Task: estimate the DFT-r2SCAN result for orthorhombic Ba6Ir5O16 (space group Cmce).
Answer: unit cell volume (108 atoms) 1608 Å³

Task: estimate the DFT-HSE06 result for orthorhombic B2SO6 (space group Ibam).
Answer: unit cell volume 350.3 Å³, number of formula units Z 4 and volume per atom 9.730 Å³

Task: estimate the r²SCAN+rVV10 result for orthorhombic molybdenum(VI) oxide (space group Amm2).
Answer: volume of the unit cell 113.0 Å³ and number of formula units Z 2

Task: estimate the DFT-PBEsol result for orthorhombic La2Ag3Ni (space group Pmm2).
Answer: unit-cell volume (6 atoms) 134.7 Å³ and volume per atom 22.45 Å³

Q: What does DFT-r2SCAN give for hexagonal NaC6 (space group P6/mmm)?
A: The volume of the unit cell is 72.66 Å³ and the number of atoms in the cell is 7.

Task: estimate the PET-MAD-S 1.6 (machine-learned potential) result for tetragonal Ba2Zn2BiSbF2 (space group P4mm).
Answer: volume of the unit cell (8 atoms) 196.8 Å³ and volume per atom 24.60 Å³

Task: estimate the r²SCAN+rVV10 result for rhombohedral BiSi2O4 (space group R32).
Answer: unit cell volume (hexagonal axes) 2327 Å³ and number of formula units Z 18

Q: What does MACE-MPA-0 (machine-learned potential) give for tetragonal HfNbNi2Si4 (space group P4mm)?
A: The unit cell volume is 116.2 Å³ and the number of atoms in the cell is 8.

Q: What does MEAM (force field) give for fcc metallic lead?
A: The unit cell volume is 121.3 Å³ and the number of atoms in the cell is 4.

Q: What does DFT-r2SCAN give for Co3Pt7 (space group C2/m)?
A: The unit cell volume (Z = 2) is 285.0 Å³.

Q: What does r²SCAN+rVV10 give for tetragonal ZnBeSe2 (space group I-42d)?
A: The unit cell volume is 312.8 Å³ and the number of atoms in the cell is 16.

Q: What does DFT-HSE06 give for monoclinic copper germanium selenide (space group Cm)?
A: The unit cell volume (24 atoms) is 528.6 Å³ and the volume per atom is 22.03 Å³.

Task: estimate the DFT-PBEsol result for tetragonal perovskite PTO.
Answer: unit cell volume 63.55 Å³ and number of formula units Z 1

Task: estimate the DFT-PBE result for CdIn4As4Te (space group R3m).
Answer: conventional cell volume (hexagonal axes) 924.8 Å³, number of formula units Z 3 and volume per atom 30.83 Å³

Q: What does DFT-r2SCAN give for tetragonal SrAu6Zn (space group P4/mmm)?
A: The conventional cell volume is 166.2 Å³ and the number of atoms in the cell is 8.

Q: What does PET-MAD-S 1.6 (machine-learned potential) give for orthorhombic HfZrCN (space group Pmn2_1)?
A: The unit cell volume is 103.5 Å³, the number of atoms in the cell is 8 and the volume per atom is 12.94 Å³.

Task: estimate the r²SCAN+U result for Mg6ZnMnO8 (space group P4/mmm).
Answer: volume of the unit cell (16 atoms) 153.9 Å³

Q: What does r²SCAN+rVV10 give for orthorhombic Na2LiP (space group Cmcm)?
A: The unit cell volume is 332.8 Å³ and the number of formula units Z is 4.

Q: What does r²SCAN+D3(BJ) give for monoclinic Hf2Sn3Te10 (space group C2/m)?
A: The cell volume V (30 atoms) is 968.0 Å³.

Task: estimate the DFT-PBE result for orthorhombic GaAlAsSb (space group Pmm2).
Answer: volume of the conventional unit cell 107.2 Å³ and number of atoms in the cell 4

Q: What does PET-OMat-S+D3(BJ) (machine-learned potential) give for trigonal magnesium telluride (space group P-3m1)?
A: The unit cell volume (Z = 2) is 127.2 Å³.

Task: estimate the DFT-r2SCAN result for tetragonal YRh2Au (space group P4/mmm).
Answer: cell volume V 68.48 Å³ and number of formula units Z 1

Task: estimate the MACE-MPA-0 (machine-learned potential) result for Co7Sn3 (space group C2/m).
Answer: unit cell volume (Z = 2) 268.3 Å³ and volume per atom 13.41 Å³

Task: estimate the rev-vdW-DF2 result for SnGeS2 (space group P4mm).
Answer: unit cell volume 92.82 Å³ and number of atoms in the cell 4

Q: What does DFT-HSE06 give for orthorhombic BiIn15Mo8O48 (space group Cmm2)?
A: The cell volume V (Z = 2) is 1778 Å³.

Task: estimate the vdW-DF-C09 result for rhombohedral Li4AgBr5 (space group R3m).
Answer: unit cell volume (hexagonal axes, Z = 3) 786.4 Å³

Q: What does DFT-HSE06 give for cubic TeSnO4 (space group P2_13)?
A: The volume of the unit cell is 439.9 Å³ and the number of formula units Z is 4.

Task: estimate the MACE-MPA-0 (machine-learned potential) result for orthorhombic MnCoSi (space group Pnma).
Answer: conventional cell volume 143.5 Å³ and number of atoms in the cell 12

Q: What does r²SCAN+D3(BJ)-ATM give for monoclinic C12H16CdN2O8 (space group C2/m)?
A: The unit-cell volume is 740.1 Å³, the number of atoms in the cell is 78 and the volume per atom is 9.489 Å³.

Q: What does DFT-r2SCAN give for monoclinic Nb4NiPt (space group P2/m)?
A: The unit cell volume (Z = 1) is 97.04 Å³ and the volume per atom is 16.17 Å³.

Q: What does SCAN give for hexagonal TiMoCAs (space group P-6m2)?
A: The unit cell volume is 104.2 Å³ and the number of atoms in the cell is 8.

Q: What does MACE-MPA-0 (machine-learned potential) give for orthorhombic PbHg2Zn2S5 (space group Imm2)?
A: The volume of the unit cell is 501.5 Å³ and the number of formula units Z is 2.